r2SCAN run on Zr3CN2 (10-11) surface (P-3m1), terminated by half a layer of Zr, with N, Zr and C beneath finished: Zr surface-atom displacement along the outward normal, referenced to the slab center = -0.14 Å
r2SCAN run on La2AgP2O (40-3) surface (C2/m), P-terminated, with O beneath finished: P surface-atom displacement along the outward normal, referenced to the slab center = -0.15 Å
r2SCAN run on Ag2GeS3 (Cmc21), (010) surface, ending in Ag2S over Ge finished: Ag surface-atom displacement along the outward normal, referenced to the slab center = -0.82 Å, S surface-atom displacement along the outward normal, referenced to the slab center = 0.07 Å
r2SCAN run on CeMn2Si2 (I4/mmm), (103) surface, ending in Mn over Si finished: Mn surface-atom displacement along the outward normal, referenced to the slab center = -0.17 Å
r2SCAN run on Li2SnTeO6 (100) surface (Pnn2), O-terminated, with 2 O beneath finished: O surface-atom displacement along the outward normal, referenced to the slab center = -0.15 Å
r2SCAN run on Y2AlGe3 (Pnma), (100) surface, ending in Ge over Al finished: Ge surface-atom displacement along the outward normal, referenced to the slab center = -0.16 Å
r2SCAN+rVV10 run on Ba2P7Br (P21/m), (010) surface, ending in half a plane of P over P, Ba2P3Br, P, 2 P and P finished: P surface-atom displacement along the outward normal, referenced to the slab center = 0.11 Å